When PaUZn<sub>2</sub> (#216) is calculated with PBE, the crystal density is 12.27 g/cm^3, the E<sub>compound</sub> − E<sub>competing</sub> phases is 482 meV per atom, the cohesive energy is 3.46 eV/atom and the density of states at the Fermi energy is 1.67 per eV per atom.

Experimentally, YNbO4 (C2/c) has a density of 5.57 g/cm³ (β-fergusonite, calculated from cell). When fergusonite YNbO4 (C2/c) is calculated with r2SCAN, the crystal density is 5.53 g/cm^3, the E<sub>compound</sub> − E<sub>competing</sub> phases is -113 meV per atom and the cohesive energy is 7.12 eV/atom.

When Y<sub>2</sub>Co<sub>9</sub>Ni<sub>8</sub> (#166) is calculated with r2SCAN, the crystal density is 8.29 g/cm^3, the E<sub>compound</sub> − E<sub>competing</sub> phases is 29 meV per atom, the cohesive energy is 4.77 eV/atom and the density of states at the Fermi energy is 0.73 per eV per atom.

We ran r2SCAN on Ba<sub>2</sub>ThO<sub>4</sub> (#139) and found that its crystal density is 6.69 g/cm^3, its E<sub>compound</sub> − E<sub>competing</sub> phases is 80 meV per atom and its cohesive energy is 6.37 eV/atom.